| Compound | Symmetry | Case | Functional | Result |
|---|---|---|---|---|
| AgBrI2K2 | Immm, No. 71 | in the K2NaI2Br lattice | r²SCAN | minimum optical phonon frequency ω_min at the Γ point (imaginary modes negative) -54.89 cm⁻¹; average high-frequency dielectric constant 3.232; orientationally averaged refractive index in the long-wavelength limit 1.798 |
| C15H11N3O6 | P-1 | - | r2SCAN+rVV10 shifted to the HSE06 gap | direct absorption edge (α = 1 μm⁻¹) 3.75 eV; calculated E_onset − E_g 0.03 eV; direct absorption edge (α = 10 μm⁻¹) 4.44 eV; linear absorption coefficient (direct transitions, 589 nm) 0.00 per μm; theoretical maximum power conversion efficiency of a 0.5 μm thick solar cell from direct absorption 0.3 % |
| Pb3O4 | P42/mbc | holes | HSE06 + SOC | Seebeck coefficient S at T = 300 K and doping concentration 1e+18 cm⁻³ 642 μV K⁻¹; Seebeck coefficient S at T = 300 K and doping concentration 1e+19 cm⁻³ 444 μV K⁻¹; Seebeck coefficient S at T = 300 K and doping concentration 1e+20 cm⁻³ 253 μV K⁻¹; Seebeck coefficient S at T = 300 K and doping concentration 1e+21 cm⁻³ 90 μV K⁻¹ |
| N4NpRb2U | P2/m, No. 10 | - | r²SCAN | m(U) 0.55 μ_B; m(Np) 2.29 μ_B |